## Ta₃CN₂ (Imm2, no. 44)
PBEsol results
conventional cell volume (Z = 4): 275.6 Å³
volume per atom: 11.48 Å³

## VIr₈Ni₂ (C2/m, no. 12)
PBEsol results
conventional cell volume (22 atoms): 293.2 Å³

## NiZnF₄ (I4̄, no. 82)
PET-OMat-S (machine-learned potential) results
conventional cell volume: 232.2 Å³
number of formula units Z: 2

## γ-TiCu (P4/nmm)
PBEsol results
conventional cell volume (Z = 2): 55.31 Å³
volume per atom: 13.83 Å³

## zinc-blende GaN (F4̄3m, no. 216)
PBEsol results
conventional cell volume: 91.09 Å³
number of formula units Z: 4
volume per atom: 11.39 Å³

## ordered Hg₀.₄Zn₀.₆S (R3m, no. 160)
Stillinger-Weber (force field) results
conventional cell volume (hexagonal axes, 30 atoms): 654.2 Å³

## Sr₂ScLaIr (P4/mmm, no. 123)
HISS results
conventional cell volume (Z = 1): 191.1 Å³
volume per atom: 38.23 Å³

## CuAuCl₂ (C2/c, no. 15)
optB86b-vdW results
conventional cell volume (16 atoms): 361.6 Å³